HgCd$_5$O$_6$ (C2/m), single Cd ↔ Hg site swap, charge: 0
functional: r²SCAN
energy cost of swapping two nearby atoms: 0.00 eV

Sr2AgAu3Zn4 (P-4m2)
functional: r²SCAN
average QTAIM atomic volume of Sr: 19.3 Å^3
average QTAIM atomic volume of Ag: 22.8 Å^3
average QTAIM atomic volume of Au: 28.6 Å^3
average QTAIM atomic volume of Zn: 16.4 Å^3

Ti$_6$O (P-31m)
functional: r²SCAN
CIE 1976 lightness: 80
color coordinate a*: -1
CIE 1976 b* coordinate: 1
colour coordinate C* (CIELAB): 1

Fm-3m Au(100) on P4/mmm TiAlN2(110) [rock salt (100)], fit 3
functional: r2SCAN+rVV10
work of separation W$_{sep}$: 1.88 J/m2
shortest distance across the interface: 2.53 Å
Φ(Au) − Φ(TiAlN$_2$): 2.82 eV

ScInSe2 (Cm)
functional: optB86b-vdW
calculated band gap: 0.00 eV

As2SO6 (P21212)
functional: r2SCAN + SOC
spin splitting of the valence band: 0.00 meV
conduction-band spin splitting: 13 meV
conduction-band spin-splitting coefficient α: 0.19 eV Å

YZn$_2$Ga (Amm2)
functional: r²SCAN
electric field gradient (EFG) V$_{zz}$ at gallium nuclei: 1.66 ×10²¹ V/m²
Ga-site field-gradient asymmetry parameter: 0.76
Ga NQCC (absolute value): 6.86 MHz
highest-frequency Ga NQR line: 3.75 MHz

SrCa$_3$Te$_4$ (Cmmm), electron trapped by its own lattice distortion
functional: r2SCAN+rVV10
remark: no self-trapped carrier was found
stabilisation energy of the self-trapped state: 0.00 eV

GaAlIn2SbAs3 (Pmm2)
functional: PET-OMAD-S (machine-learned potential)
lowest optical phonon frequency at Γ (imaginary shown as negative): 48.94 cm^-1

Na$_2$YInO$_4$ (P2/m)
functional: r²SCAN
E$_{form}$: -2.43 eV per atom

wolframite-type GaTaO4 (P2/c), (010) surface, ending in 2 O over Ga, from the bulk band edges
functional: r²SCAN
conduction band minimum below the vacuum level: 3.65 eV

TaV$_3$Co$_4$Ge$_4$ (Cc)
functional: HSE12
remark: doubtful: it includes the strain energy of another functional's geometry
energy per atom referenced to the Pm atomic arrangement: 2.185 meV per atom

Cs$_2$KRbAu$_4$Se$_4$ (Imm2)
functional: HISS
calculated band gap: 2.86 eV

interface between NbAl$_3$ and Ge(111)
functional: r²SCAN
specific interface energy γ$_i$: 1.25 J/m2

LuBiO3 (R3c)
functional: GW (G0W0@r2SCAN)
calculated direct band gap: 4.76 eV
QP renormalization factor Z$_{VBM}$: 0.76
quasiparticle residue at the bottom of the conduction band: 0.82
bandgap calculated with spin–orbit coupling (SOC): 4.07 eV
calculated smallest direct gap including spin–orbit coupling (SOC): 4.20 eV

Na$_2$AgInF$_6$ (R3)
functional: r²SCAN
E$_{form}$: -2.56 eV per atom